First-principles data

When K5USe5 (C2/m) is calculated with r²SCAN+rVV10, the E above hull is 47 meV atom⁻¹, the energy of cohesion is 3.59 eV per atom, the density is 3.64 g cm⁻³ and the formation energy E_f calculated with spin–orbit coupling (SOC) is -1.408 eV per atom. We ran r²SCAN+U+rVV10 on CsCuInCl6 (C2) and found that its E above hull is 51 meV atom⁻¹ and its density is 3.15 g cm⁻³. When CaLaON (R3m) is calculated with r²SCAN, the E above hull is 71 meV atom⁻¹, the energy of cohesion is 5.72 eV per atom and the density is 5.24 g cm⁻³. We ran r²SCAN+rVV10 on C24H32N2O4 (P-1) and found that its E above hull is 179 meV atom⁻¹, its energy of cohesion is 4.70 eV per atom and its density is 1.36 g cm⁻³. When RbMnPuO6 (P312) is calculated with r²SCAN, the E above hull is 102 meV atom⁻¹, the energy of cohesion is 4.87 eV per atom, the density is 5.39 g cm⁻³ and the formation energy E_f calculated with spin–orbit coupling (SOC) is -2.247 eV per atom. We ran r²SCAN on Ca2(BO3)(OH)·H2O (P1) and found that its E above hull is 57 meV atom⁻¹, its energy of cohesion is 5.13 eV per atom and its density is 2.42 g cm⁻³. We ran r²SCAN+rVV10 on Ba2MnAlS5 (Cmc21) and found that its E above hull is 82 meV atom⁻¹, its energy of cohesion is 4.71 eV per atom and its density is 3.93 g cm⁻³. We ran r²SCAN+U on RaNi4O8 (R-3m) and found that its E above hull is 50 meV atom⁻¹, its density is 5.35 g cm⁻³ and its formation energy E_f calculated with spin–orbit coupling (SOC) is -1.226 eV per atom.